Y7GaN8 (P-6m2) was studied in DFT-PBEsol, where its crystal density equals 5.161 g/cm3, its average nearest-neighbour interatomic distance equals 2.257 Å, its a-axis lattice constant equals 3.953 Å, its lattice parameter c equals 19.12 Å and its average distance from the Y site to its 4 nearest neighbors equals 2.304 Å.
Within DFT-PBE, CrNbVO6 (P312) is found to have a crystal density of 5.12 g/cm3, an energy above the lowest-energy combination of other phases of 113 meV atom⁻¹, a cohesive energy (E$_{coh}$) of 6.18 eV/atom and a DOS at E$_{F}$ of 0.34 per eV per atom.
LiOsO$_{2}$(OH)$_{2}$ (Fdd2, no. 43) was studied in DFT-r2SCAN, where its crystal density equals 6.66 g/cm3, its energy above the lowest-energy combination of other phases equals 4 meV atom⁻¹ and its cohesive energy (E$_{coh}$) equals 4.55 eV/atom.
AgPbSF (P4/nmm, no. 129) was studied in r2SCAN+rVV10, where its crystal density equals 8.16 g/cm3, its energy above the lowest-energy combination of other phases equals 3 meV atom⁻¹ and its cohesive energy (E$_{coh}$) equals 3.74 eV/atom.
KLiBe$_{2}$As$_{2}$ (P6$_{3}$/mmc, no. 194) was studied in DFT-r2SCAN, where its crystal density equals 3.14 g/cm3 and its cohesive energy (E$_{coh}$) equals 3.17 eV/atom.
Within DFT-r2SCAN, FePdP (Pnma, no. 62) is found to have a crystal density of 8.50 g/cm3, an energy above the lowest-energy combination of other phases of 61 meV atom⁻¹, a cohesive energy (E$_{coh}$) of 4.42 eV/atom and a DOS at E$_{F}$ of 0.34 per eV per atom.
TiNbCSe (P63mc) (no spin) was studied in DFT-PBE, where its crystal density equals 6.81 g/cm3, its cohesive energy (E$_{coh}$) equals 6.59 eV/atom and its DOS at E$_{F}$ equals 0.37 per eV per atom.
Sr$_{2}$Ni$_{3}$Sb$_{2}$O$_{12}$ (C2/m, no. 12) was studied in DFT-r2SCAN, where its crystal density equals 5.13 g/cm3, its energy above the lowest-energy combination of other phases equals 33 meV atom⁻¹ and its cohesive energy (E$_{coh}$) equals 4.73 eV/atom.